Computed values

MoO(OH) in #11; r²SCAN+U+rVV10; Vzz at the Mo nucleus 4.28 ×10²¹ V/m²; molybdenum electric field gradient (EFG) asymmetry parameter 0.41; Mo quadrupolar coupling magnitude 2.27 MHz; highest ν_NQR(Mo) 0.662 MHz; Vzz at the H nucleus 1.65 ×10²¹ V/m²; hydrogen electric field gradient (EFG) asymmetry parameter 0.01
C10H14N8NiO2 in #12; r²SCAN+rVV10; Vzz at the Ni nucleus 1.53 ×10²¹ V/m²; nickel electric field gradient (EFG) asymmetry parameter 0.68; Ni quadrupolar coupling magnitude 6.01 MHz; highest ν_NQR(Ni) 3.23 MHz; Vzz at the O nucleus -11.0 ×10²¹ V/m²; oxygen electric field gradient (EFG) asymmetry parameter 0.78
CdZnO2 in R3m; r2SCAN; Vzz at the Cd nucleus -2.96 ×10²¹ V/m²; cadmium electric field gradient (EFG) asymmetry parameter 0.00; Vzz at the Zn nucleus -1.68 ×10²¹ V/m²; zinc electric field gradient (EFG) asymmetry parameter 0.00; Zn quadrupolar coupling magnitude 4.96 MHz; highest ν_NQR(Zn) 1.49 MHz
MnTaO3F in #2; r²SCAN+U; Vzz at the Mn nucleus -9.02 ×10²¹ V/m²; manganese electric field gradient (EFG) asymmetry parameter 0.59; Mn quadrupolar coupling magnitude 72.0 MHz; highest ν_NQR(Mn) 20.4 MHz; Vzz at the Ta nucleus 13.1 ×10²¹ V/m²; tantalum electric field gradient (EFG) asymmetry parameter 0.19
Sr3Ag2Ga4 in #12; r2SCAN; Vzz at the Ag nucleus 15.9 ×10²¹ V/m²; silver electric field gradient (EFG) asymmetry parameter 0.13
HgBePO4 in #33; r2SCAN; Vzz at the Be nucleus 0.10 ×10²¹ V/m²; beryllium electric field gradient (EFG) asymmetry parameter 0.31; Be quadrupolar coupling magnitude 0.126 MHz; highest ν_NQR(Be) 0.064 MHz; Vzz at the P nucleus 0.99 ×10²¹ V/m²; phosphorus electric field gradient (EFG) asymmetry parameter 0.43
WCoRuIr in #47; r2SCAN; Vzz at the W nucleus -5.55 ×10²¹ V/m²
alpha-GaGeTe; r²SCAN+rVV10; Vzz at the Ga nucleus -7.50 ×10²¹ V/m²; gallium electric field gradient (EFG) asymmetry parameter 0.00; Ga quadrupolar coupling magnitude 31.0 MHz; highest ν_NQR(Ga) 15.5 MHz; Vzz at the Ge nucleus -2.71 ×10²¹ V/m²; germanium electric field gradient (EFG) asymmetry parameter 0.00
BaRuZnP in #129; r2SCAN; Vzz at the Ba nucleus -14.7 ×10²¹ V/m²; barium electric field gradient (EFG) asymmetry parameter 0.00; Ba quadrupolar coupling magnitude 83.7 MHz; highest ν_NQR(Ba) 41.9 MHz; Vzz at the Ru nucleus 6.04 ×10²¹ V/m²; ruthenium electric field gradient (EFG) asymmetry parameter 0.00
Ni14RhPt in #38; r2SCAN; Vzz at the Rh nucleus 1.66 ×10²¹ V/m²
FeCoPt6 in #123; r2SCAN; Vzz at the Fe nucleus 1.97 ×10²¹ V/m²; iron electric field gradient (EFG) asymmetry parameter 0.21; Vzz at the Co nucleus -2.11 ×10²¹ V/m²; Co quadrupolar coupling magnitude 21.5 MHz; highest ν_NQR(Co) 4.38 MHz
Hf3Pd4In2 in #164; r2SCAN; Vzz at the In nucleus -5.74 ×10²¹ V/m²; indium electric field gradient (EFG) asymmetry parameter 0.00; In quadrupolar coupling magnitude 107 MHz; highest ν_NQR(In) 17.9 MHz